{"compound": "Y-Ru compound YRu", "space_group": "Pm-3m", "method": "PBEsol+DMFT", "largest paramagnetic-state d-shell local moment at long times [μB]": 0.096, "largest equal-time local magnetic moment of any d shell [μB]": 1.438, "mass enhancement m*/m": 1.124}
{"compound": "fluorite-type CrO2", "space_group": "Fm-3m", "method": "PBEsol+DMFT", "largest paramagnetic-state d-shell local moment at long times [μB]": 2.069, "largest equal-time local magnetic moment of any d shell [μB]": 2.395}
{"compound": "Ti3Al", "space_group": "Pm-3m", "system": "on the lattice of Ti3In", "method": "PBEsol+DMFT", "largest paramagnetic-state d-shell local moment at long times [μB]": 0.287, "largest equal-time local magnetic moment of any d shell [μB]": 1.687, "mass enhancement m*/m": 1.307}
{"compound": "MnPtSeS3", "space_group": "Cm", "method": "PBEsol+DMFT", "largest paramagnetic-state d-shell local moment at long times [μB]": 3.265, "largest equal-time local magnetic moment of any d shell [μB]": 3.490}
{"compound": "CrTa4NbB6", "space_group": "P2/m", "system": "on the lattice of CrTa4NbC6", "method": "PBEsol+DMFT", "largest paramagnetic-state d-shell local moment at long times [μB]": 0.227, "largest equal-time local magnetic moment of any d shell [μB]": 1.858, "mass enhancement m*/m": 1.113}
{"compound": "CrBrI2", "space_group": "Amm2", "method": "PBEsol+DMFT", "remark": "not the ground state", "largest paramagnetic-state d-shell local moment at long times [μB]": 3.263, "largest equal-time local magnetic moment of any d shell [μB]": 3.451}
{"compound": "PdFe4Co4Ni", "space_group": "P4mm", "method": "PBEsol+DMFT", "largest paramagnetic-state d-shell local moment at long times [μB]": 2.432, "largest equal-time local magnetic moment of any d shell [μB]": 2.684}
{"compound": "Ca4Fe4P4CN3", "space_group": "I4mm", "method": "PBEsol+DMFT", "largest paramagnetic-state d-shell local moment at long times [μB]": 0.239, "largest equal-time local magnetic moment of any d shell [μB]": 1.660, "mass enhancement m*/m": 1.456}